Calculated properties

Boltzmann equation in r2SCAN+rVV10, with Ba's mass set to 87.6 run on Ba3Si2As4 in C2/c, No. 15, temperature: 300, grain: 20, mass of: Ba, mass: 87.6 finished: Tr(κph)/3 at room temperature from the phonon Boltzmann equation at the r2SCAN level, with one atomic species assigned a different mass = 1.83 W/m·K, phonon thermal conductivity κph in the highest-κ direction at room temperature, from the Boltzmann equation with r2SCAN and a modified mass for one element = 2.24 W/m·K, κ_lat along the lowest-conductivity axis (T = 300 K, BTE, r²SCAN, mass of one atomic species changed) = 1.60 W/m·K, r2SCAN-BTE phonon thermal conductivity anisotropy factor (highest/lowest direction) at room temperature after changing the atomic mass of one element = 1.40, orientationally averaged lattice thermal conductivity κl at room temperature with monoisotopic elements and mass substitution on one species (Peierls–Boltzmann equation, r2SCAN) = 1.84 W/m·K, r²SCAN BTE mode-averaged phonon linewidth normalized by frequency at room temperature with mass substitution on one element = 1.60 %
Boltzmann equation in r2SCAN, with O's mass set to 4 run on La2MgGeO6 in R-3, No. 148, temperature: 300, mass of: O, mass: 4.0 finished: Tr(κph)/3 at room temperature from the phonon Boltzmann equation at the r2SCAN level, with one atomic species assigned a different mass = 6.59 W/m·K, phonon thermal conductivity κph in the highest-κ direction at room temperature, from the Boltzmann equation with r2SCAN and a modified mass for one element = 7.83 W/m·K, κ_lat along the lowest-conductivity axis (T = 300 K, BTE, r²SCAN, mass of one atomic species changed) = 5.96 W/m·K, r2SCAN-BTE phonon thermal conductivity anisotropy factor (highest/lowest direction) at room temperature after changing the atomic mass of one element = 1.31, orientationally averaged lattice thermal conductivity κl at room temperature with monoisotopic elements and mass substitution on one species (Peierls–Boltzmann equation, r2SCAN) = 6.66 W/m·K, r²SCAN BTE mode-averaged phonon linewidth normalized by frequency at room temperature with mass substitution on one element = 2.24 %
Boltzmann equation in r2SCAN, with Be's mass set to 112 run on BeSiP2 in I-42d, No. 122, temperature: 300, mass of: Be, mass: 112.0 finished: Tr(κph)/3 at room temperature from the phonon Boltzmann equation at the r2SCAN level, with one atomic species assigned a different mass = 40.85 W/m·K, phonon thermal conductivity κph in the highest-κ direction at room temperature, from the Boltzmann equation with r2SCAN and a modified mass for one element = 42.87 W/m·K, κ_lat along the lowest-conductivity axis (T = 300 K, BTE, r²SCAN, mass of one atomic species changed) = 39.84 W/m·K, r2SCAN-BTE phonon thermal conductivity anisotropy factor (highest/lowest direction) at room temperature after changing the atomic mass of one element = 1.08, orientationally averaged lattice thermal conductivity κl at room temperature with monoisotopic elements and mass substitution on one species (Peierls–Boltzmann equation, r2SCAN) = 40.96 W/m·K, r²SCAN BTE mode-averaged phonon linewidth normalized by frequency at room temperature with mass substitution on one element = 0.50 %
Boltzmann equation in r2SCAN, with O's mass set to 40 run on La2Pd2O5 in P42/m, temperature: 300, mass of: O, mass: 40.0 finished: Tr(κph)/3 at room temperature from the phonon Boltzmann equation at the r2SCAN level, with one atomic species assigned a different mass = 6.45 W/m·K, phonon thermal conductivity κph in the highest-κ direction at room temperature, from the Boltzmann equation with r2SCAN and a modified mass for one element = 7.92 W/m·K, κ_lat along the lowest-conductivity axis (T = 300 K, BTE, r²SCAN, mass of one atomic species changed) = 5.72 W/m·K, r2SCAN-BTE phonon thermal conductivity anisotropy factor (highest/lowest direction) at room temperature after changing the atomic mass of one element = 1.38, orientationally averaged lattice thermal conductivity κl at room temperature with monoisotopic elements and mass substitution on one species (Peierls–Boltzmann equation, r2SCAN) = 6.52 W/m·K, r²SCAN BTE mode-averaged phonon linewidth normalized by frequency at room temperature with mass substitution on one element = 0.96 %